Computed values

In₄CuZnO₈ (space group #216) by DFT (PBE) → unit-cell volume (Z = 4) 736.1 Å³
LiRh₇ (space group #225) by BLYP → unit-cell volume (Z = 4) 465.6 Å³, volume per atom 14.55 Å³
CdS (space group Cmc21) by PET-OMat-S (machine-learned potential) → unit-cell volume 209.4 Å³, number of formula units Z 4, volume per atom 26.17 Å³
4H-SnS₂ (space group #186) by r²SCAN+D3(BJ) → unit-cell volume (6 atoms) 137.9 Å³
delta-GaSe (space group #186) by r²SCAN+D3(BJ) → unit-cell volume (16 atoms) 391.5 Å³, volume per atom 24.47 Å³
Na (space group #229) by r2SCAN meta-GGA → unit-cell volume 75.41 Å³, number of atoms in the cell 2, volume per atom 37.70 Å³
SiC₂H₄F₄ (space group #2) by r²SCAN+rVV10 → unit-cell volume 239.4 Å³, number of formula units Z 2
Al₄ZnIr₅ (space group #123) by r²SCAN+D3(BJ) → unit-cell volume (10 atoms) 132.3 Å³
He (space group Pm-3n) by SevenNet-l3i5+D3(BJ) (machine-learned potential) → unit-cell volume (8 atoms) 234.7 Å³
MgScZr2 (space group P4mm) by MACE-MPA-0 (machine-learned potential) → unit-cell volume 92.21 Å³, number of atoms in the cell 4
AlTiGe (space group #129) by r2SCAN meta-GGA → unit-cell volume 99.72 Å³, number of atoms in the cell 6
Cu₄W (space group #12) by r2SCAN meta-GGA → unit-cell volume 127.1 Å³, number of atoms in the cell 10, volume per atom 12.71 Å³
SrAu2Zn5 (space group Immm) by r2SCAN meta-GGA → unit-cell volume (16 atoms) 304.0 Å³
YTe₂ (space group #12) by PET-MAD-S 1.6 (machine-learned potential) → unit-cell volume (12 atoms) 373.3 Å³, volume per atom 31.11 Å³
ZnFe₆Ta₃GeSb (space group #44) by r2SCAN meta-GGA → unit-cell volume (24 atoms) 326.6 Å³, volume per atom 13.61 Å³
Sc2Ge2S5 (space group P-3m1) by rev-vdW-DF2 → unit-cell volume 185.9 Å³, number of formula units Z 1, volume per atom 20.65 Å³
CuAl (space group #187) by MACE-MPA-0 (machine-learned potential) → unit-cell volume (Z = 1) 26.99 Å³
CuNi₆Fe₅ (space group #65) by EAM (force field) → unit-cell volume (Z = 2) 272.6 Å³
TmCaLiF₆ (space group #102) by r2SCAN meta-GGA → unit-cell volume (18 atoms) 250.7 Å³, volume per atom 13.93 Å³
HfScS (space group #129) by HSE06 hybrid DFT → unit-cell volume 118.1 Å³, number of formula units Z 2
Zr6AgAu (space group Pm-3) by DFT (PBEsol) → unit-cell volume 163.1 Å³, number of formula units Z 1
Nb₄NiS₈ (space group #194) by r2SCAN meta-GGA → unit-cell volume 464.9 Å³, number of atoms in the cell 26
Ge₂MoO₇ (space group #11) by r²SCAN+rVV10 → unit-cell volume 249.2 Å³, number of atoms in the cell 20
beta-Ti₄Bi₂O₁₁ by r2SCAN meta-GGA → unit-cell volume 414.8 Å³, number of atoms in the cell 34, volume per atom 12.20 Å³
zinc-blende CdSe by r²SCAN+rVV10 → unit-cell volume (Z = 4) 227.0 Å³
Ti5Al2C2N (space group R-3m) by r2SCAN meta-GGA → unit-cell volume (hexagonal axes) 385.5 Å³, number of formula units Z 3
Zn₂SSe (space group #115) by PET-MAD-S 1.6 (machine-learned potential) → unit-cell volume 84.51 Å³, number of formula units Z 1
MoHgF₆ (space group #225) by vdW-DF2 → unit-cell volume (32 atoms) 1086 Å³
SnAgN (space group #186) by DFT (PBEsol) → unit-cell volume 96.92 Å³, number of atoms in the cell 6, volume per atom 16.15 Å³
CoF₂·2H₂O (space group #12) by r²SCAN+rVV10 → unit-cell volume 145.3 Å³, number of atoms in the cell 18, volume per atom 8.070 Å³
C₄H₄O₂ (space group #4) by HSE06+D3 → unit-cell volume 204.0 Å³, number of formula units Z 2
Pb (space group #139) by r2SCAN meta-GGA → unit-cell volume 62.11 Å³, number of atoms in the cell 2